First-principles data

Within r²SCAN, Ruddlesden-Popper distrontium titanate in I4/mmm is found to have a volume of the conventional unit cell (14 atoms) of 190.3 Å³.

Within MS0, GaAlPSb in Pmm2 is found to have a volume of the conventional unit cell of 98.70 Å³ and a number of formula units Z of 1.

CrRh in P4/mmm was studied in r²SCAN, where its volume of the conventional unit cell (Z = 1) equals 27.20 Å³.

LaFe₂P₂ in I4/mmm was studied in r²SCAN, where its volume of the conventional unit cell equals 169.0 Å³ and its number of atoms in the cell equals 10.

Within r²SCAN+U+rVV10, copper(II) metasilicate in P-1 is found to have a volume of the conventional unit cell (Z = 4) of 219.6 Å³ and a volume per atom of 10.98 Å³.

Within PET-OMat-S (machine-learned potential), MgCu2SiS4 in I-42m is found to have a volume of the conventional unit cell (Z = 2) of 302.9 Å³.

Li₂Fe₃F₈ in P-1 was studied in r²SCAN+U, where its volume of the conventional unit cell (13 atoms) equals 145.0 Å³ and its volume per atom equals 11.15 Å³.

Li₂InGaTe₄ in Pm was studied in HSEsol, where its volume of the conventional unit cell equals 243.8 Å³, its number of formula units Z equals 1 and its volume per atom equals 30.48 Å³.

Rb2CdZnBi2 in P-6m2 was studied in r²SCAN, where its volume of the conventional unit cell equals 230.2 Å³, its number of formula units Z equals 1 and its volume per atom equals 38.36 Å³.

VMoPd in P4/nmm was studied in r²SCAN, where its volume of the conventional unit cell equals 87.65 Å³ and its number of formula units Z equals 2.

MgLaNO in Pca2₁ was studied in HSE06, where its volume of the conventional unit cell equals 250.7 Å³ and its number of atoms in the cell equals 16.

Within r²SCAN, ordered Mg₀.₅Cd₀.₅S₀.₂₅Se₀.₂₅Te₀.₅ in Pmm2 is found to have a volume of the conventional unit cell of 238.7 Å³ and a number of atoms in the cell of 8.

Within PET-OMat-S (machine-learned potential), TiMn2Cd in P4/mmm is found to have a volume of the conventional unit cell of 61.19 Å³ and a number of atoms in the cell of 4.

Within r²SCAN, Pt2Pd7 in P-31m is found to have a volume of the conventional unit cell of 134.8 Å³ and a number of formula units Z of 1.

Within OFR2, CsVN₂ in Fd-3m is found to have a volume of the conventional unit cell of 572.5 Å³, a number of atoms in the cell of 32 and a volume per atom of 17.89 Å³.

CaZrNbVO8 in I-4m2 was studied in BEEF-vdW, where its volume of the conventional unit cell (24 atoms) equals 328.7 Å³.